First-principles data

[r2SCAN+U+rVV10] RbHgFe2Cl8 [C2/m]: electron density of states mass = 0.42 m_e, effective density of conduction states at 300 K = 6.9e+18 per cm³, distance to the next conduction band of its spin = 4.31 eV, distance to the conduction bottom of the other spin = 0.52 eV, hole mass = 6.3 m_e, hole density of states mass = 6.4 m_e
[r2SCAN+rVV10] Tl2O [R-3m]: electron density of states mass = 0.81 m_e, effective density of conduction states at 300 K = 1.8e+19 per cm³, distance to the next conduction band = 0.18 eV, hole mass = 0.39 m_e, hole density of states mass = 3.8 m_e, effective density of valence states at 300 K = 1.8e+20 per cm³
[r2SCAN+U] Na2LiCeBr6 [P21/c]: electron density of states mass = 30 m_e, effective density of conduction states at 300 K = 4.2e+21 per cm³, distance to the next conduction band of its spin = 0.00 eV, distance to the conduction bottom of the other spin = 0.86 eV, hole density of states mass = 25 m_e, effective density of valence states at 300 K = 3.2e+21 per cm³
[r2SCAN meta-GGA] Sr(AsF6)2 [I-42d]: electron density of states mass = 1.1 m_e, effective density of conduction states at 300 K = 3e+19 per cm³, distance to the next conduction band = 0.50 eV, distance to the next valence band = 0.00 eV
[r2SCAN meta-GGA] Rb3KCd2H8 [P-3m1]: electron density of states mass = 1.1 m_e, effective density of conduction states at 300 K = 3e+19 per cm³, distance to the next conduction band = 0.35 eV, hole mass = 2.0 m_e, hole density of states mass = 2.7 m_e, effective density of valence states at 300 K = 1.1e+20 per cm³
[r2SCAN+rVV10] Li2CuIBr2 [Cmc2_1, no. 36]: electron density of states mass = 0.33 m_e, effective density of conduction states at 300 K = 4.8e+18 per cm³, distance to the next conduction band = 1.10 eV, hole mass = 7.5 m_e, hole density of states mass = 13 m_e, effective density of valence states at 300 K = 1.2e+21 per cm³
[r2SCAN+rVV10] NH4AlF4 [P4_2/mbc, no. 135]: electron density of states mass = 0.54 m_e, effective density of conduction states at 300 K = 9.8e+18 per cm³, distance to the next conduction band = 0.81 eV, hole mass = 4.8 m_e, hole density of states mass = 6.9 m_e, effective density of valence states at 300 K = 4.5e+20 per cm³
[r2SCAN meta-GGA] Na3NpO4(O2) [P2_1/c, no. 14]: electron density of states mass = 40 m_e, effective density of conduction states at 300 K = 6.4e+21 per cm³, distance to the next conduction band = 0.00 eV, hole mass = 3.0 m_e, hole density of states mass = 5.2 m_e, effective density of valence states at 300 K = 2.9e+20 per cm³
[r2SCAN+rVV10] CsBaAsS4 [Pnma, no. 62]: electron density of states mass = 0.67 m_e, effective density of conduction states at 300 K = 1.4e+19 per cm³, distance to the next conduction band = 0.19 eV, hole mass = 1.3 m_e, hole density of states mass = 3.0 m_e, effective density of valence states at 300 K = 1.3e+20 per cm³
[r2SCAN+U] CaV(CO3)2 [R-3, no. 148]: electron density of states mass = 5.4 m_e, effective density of conduction states at 300 K = 3.2e+20 per cm³, distance to the next conduction band of its spin = 0.70 eV, distance to the conduction bottom of the other spin = 0.20 eV, hole mass = 18 m_e, hole density of states mass = 15 m_e
[r2SCAN meta-GGA] CdZrWO6 [P4_2nm, no. 102]: electron density of states mass = 3.9 m_e, effective density of conduction states at 300 K = 2e+20 per cm³, distance to the next conduction band = 0.09 eV, hole mass = 2.3 m_e, hole density of states mass = 2.2 m_e, effective density of valence states at 300 K = 8.4e+19 per cm³
[r2SCAN meta-GGA] Ca5V3O12F [P63/m]: electron density of states mass = 14 m_e, effective density of conduction states at 300 K = 1.4e+21 per cm³, distance to the next conduction band = 0.00 eV, hole mass = 13 m_e, hole density of states mass = 15 m_e, effective density of valence states at 300 K = 1.5e+21 per cm³
[r2SCAN+rVV10] Rb2PbHfTe4 [P2/m, no. 10]: electron density of states mass = 1.9 m_e, effective density of conduction states at 300 K = 6.4e+19 per cm³, distance to the next conduction band = 0.99 eV, hole mass = 0.47 m_e, hole density of states mass = 0.64 m_e, effective density of valence states at 300 K = 1.3e+19 per cm³
[r2SCAN+rVV10] Cs2PdCrS4 [Fddd, no. 70]: electron density of states mass = 6.7 m_e, effective density of conduction states at 300 K = 4.4e+20 per cm³, distance to the next conduction band = 0.00 eV, hole mass = 1.9 m_e, hole density of states mass = 2.7 m_e, effective density of valence states at 300 K = 1.1e+20 per cm³
[r2SCAN meta-GGA] Ca2ScVO6 [P2_1/c, no. 14]: electron density of states mass = 2.6 m_e, effective density of conduction states at 300 K = 1.1e+20 per cm³, distance to the next conduction band = 0.00 eV, hole mass = 4.8 m_e, hole density of states mass = 11 m_e, effective density of valence states at 300 K = 8.7e+20 per cm³
[r2SCAN+rVV10] CsCeS3 [C2/m, no. 12]: electron density of states mass = 32 m_e, effective density of conduction states at 300 K = 4.6e+21 per cm³, distance to the next conduction band = 0.00 eV, hole mass = 4.8 m_e, hole density of states mass = 5.4 m_e, effective density of valence states at 300 K = 3.1e+20 per cm³
[r2SCAN meta-GGA] Sr2GdOsO6 [C2/m]: electron density of states mass = 1.8 m_e, effective density of conduction states at 300 K = 6.1e+19 per cm³, distance to the next conduction band of its spin = 0.43 eV, hole mass = 3.1 m_e, hole density of states mass = 4.7 m_e, effective density of valence states at 300 K = 2.5e+20 per cm³
[r2SCAN meta-GGA] Pr4N2Se3 [C2/c, no. 15]: electron density of states mass = 1.6 m_e, effective density of conduction states at 300 K = 5.2e+19 per cm³, distance to the next conduction band = 0.62 eV, hole mass = 1.2 m_e, hole density of states mass = 2.7 m_e, effective density of valence states at 300 K = 1.1e+20 per cm³
[r2SCAN+U] Ba4Co3NbO12 [P1]: electron density of states mass = 19 m_e, effective density of conduction states at 300 K = 2.1e+21 per cm³, distance to the next conduction band of its spin = 0.15 eV, hole mass = 5.1 m_e, hole density of states mass = 7.8 m_e, effective density of valence states at 300 K = 5.5e+20 per cm³
[r2SCAN+U] NiSeO4 [C2/c]: electron density of states mass = 3.5 m_e, effective density of conduction states at 300 K = 1.7e+20 per cm³, distance to the next conduction band of its spin = 0.85 eV, hole mass = 6.4 m_e, hole density of states mass = 14 m_e, effective density of valence states at 300 K = 1.3e+21 per cm³
[r2SCAN+rVV10] CsRbCdBr4 [P2_1/m, no. 11]: electron density of states mass = 0.42 m_e, effective density of conduction states at 300 K = 6.8e+18 per cm³, distance to the next conduction band = 0.91 eV, hole mass = 1.2 m_e, hole density of states mass = 2.6 m_e, effective density of valence states at 300 K = 1.1e+20 per cm³
[r2SCAN+U] Zn2Mn(AsO4)2 [P-1]: electron density of states mass = 0.36 m_e, effective density of conduction states at 300 K = 5.4e+18 per cm³, distance to the next conduction band of its spin = 2.04 eV, hole mass = 15 m_e, hole density of states mass = 15 m_e, effective density of valence states at 300 K = 1.5e+21 per cm³
[r2SCAN+rVV10] Na3DyBi2Se6 [C2/m]: electron density of states mass = 1.2 m_e, effective density of conduction states at 300 K = 3.2e+19 per cm³, distance to the next conduction band = 0.68 eV, hole mass = 0.56 m_e, hole density of states mass = 0.99 m_e, effective density of valence states at 300 K = 2.5e+19 per cm³
[r2SCAN+rVV10] Na2TiSnCl8 [P2/m, no. 10]: electron density of states mass = 6.0 m_e, effective density of conduction states at 300 K = 3.7e+20 per cm³, distance to the next conduction band = 0.09 eV, hole mass = 0.42 m_e, hole density of states mass = 1.2 m_e, effective density of valence states at 300 K = 3.5e+19 per cm³
[r2SCAN+rVV10] Rb3PuSb2Te6 [C2/m, no. 12]: electron density of states mass = 12 m_e, effective density of conduction states at 300 K = 1e+21 per cm³, distance to the next conduction band of its spin = 0.00 eV, hole mass = 4.1 m_e, hole density of states mass = 5.7 m_e, effective density of valence states at 300 K = 3.5e+20 per cm³
[r2SCAN+U] Ba2Fe2O5 [C2/c, no. 15]: electron density of states mass = 24 m_e, effective density of conduction states at 300 K = 3e+21 per cm³, distance to the next conduction band of its spin = 0.00 eV, hole mass = 5.8 m_e, hole density of states mass = 10 m_e, effective density of valence states at 300 K = 7.9e+20 per cm³
[r2SCAN+rVV10] K2NaNpBr6 [P2_1/c, no. 14]: electron density of states mass = 19 m_e, effective density of conduction states at 300 K = 2.1e+21 per cm³, distance to the next conduction band of its spin = 0.00 eV, distance to the conduction bottom of the other spin = 0.79 eV, hole density of states mass = 14 m_e, effective density of valence states at 300 K = 1.3e+21 per cm³
[r2SCAN meta-GGA] K5PaO5 [C2/m, no. 12]: electron density of states mass = 0.85 m_e, effective density of conduction states at 300 K = 2e+19 per cm³, distance to the next conduction band = 1.19 eV, hole mass = 5.1 m_e, hole density of states mass = 6.5 m_e, effective density of valence states at 300 K = 4.2e+20 per cm³
[r2SCAN meta-GGA] Ba2Ce3O8 [C2/m]: electron density of states mass = 28 m_e, effective density of conduction states at 300 K = 3.8e+21 per cm³, distance to the next conduction band = 0.03 eV, hole mass = 6.9 m_e, hole density of states mass = 11 m_e, effective density of valence states at 300 K = 9.3e+20 per cm³
[r2SCAN+U] LaFeO3 [P4mm]: electron density of states mass = 13 m_e, effective density of conduction states at 300 K = 1.2e+21 per cm³, distance to the next conduction band of its spin = 0.00 eV, hole mass = 0.93 m_e, hole density of states mass = 7.9 m_e, effective density of valence states at 300 K = 5.6e+20 per cm³
[r2SCAN+rVV10] C9H18ClNO2 [P2_1, no. 4]: electron density of states mass = 11 m_e, effective density of conduction states at 300 K = 9.6e+20 per cm³, distance to the next conduction band = 0.00 eV, hole mass = 23 m_e, hole density of states mass = 18 m_e, effective density of valence states at 300 K = 1.9e+21 per cm³
[r2SCAN+rVV10] Ba2HfS4 [Pnma]: electron density of states mass = 0.55 m_e, effective density of conduction states at 300 K = 1e+19 per cm³, distance to the next conduction band = 0.40 eV, hole mass = 1.3 m_e, hole density of states mass = 2.0 m_e, effective density of valence states at 300 K = 6.8e+19 per cm³